First-principles data

Ag3AuIn2S6O24 (#2) by r²SCANh → unit cell volume 488.2 Å³, number of formula units Z 1
Ga2Al2PAs2Sb (#3) by GGA-PBE → cell volume V 195.4 Å³, number of formula units Z 1
TiCaBaF7 (#14) by r²SCAN+U → volume of the conventional unit cell 580.8 Å³, number of atoms in the cell 40
GeSb2S4 (#166) by SevenNet-l3i5 (machine-learned potential) → conventional cell volume (hexagonal axes, 21 atoms) 497.0 Å³
PdRuSi4 (#166) by MACE-MPA-0 (machine-learned potential) → unit-cell volume (hexagonal axes, Z = 3) 285.2 Å³, volume per atom 15.84 Å³
ZrAgYS4 (#74) by GGA-PBEsol → unit-cell volume 636.1 Å³, number of atoms in the cell 28
tetragonal Na3PS4 by PBE+D3 → unit cell volume (Z = 2) 324.6 Å³
ZrCuTlS3 (#63) by r²SCAN → unit cell volume 521.0 Å³, number of formula units Z 4, volume per atom 21.71 Å³
TlTe2 (#139) by r²SCAN+rVV10 → unit cell volume (6 atoms) 218.5 Å³
W4Ti (#12) by GGA-PBEsol → unit cell volume 156.1 Å³, number of atoms in the cell 10
TaHfSi2AsSe (#99) by GGA-PBEsol → conventional cell volume 100.1 Å³, number of atoms in the cell 6
LiSbS2 (#11) by r²SCAN+rVV10 → conventional cell volume (8 atoms) 165.0 Å³, volume per atom 20.62 Å³
Mg2TiO4 (P4322) by r²SCAN → unit cell volume (Z = 4) 300.2 Å³
SrLiSb2 (#62) by r²SCAN+rVV10 → volume of the unit cell (16 atoms) 456.6 Å³, volume per atom 28.54 Å³
Y2SbO5 (#2) by r²SCAN+rVV10 → volume of the conventional unit cell 867.2 Å³, number of atoms in the cell 64
PdSe2 (Pa-3) by MACE-MPA-0 (machine-learned potential) → cell volume V (12 atoms) 245.0 Å³, volume per atom 20.42 Å³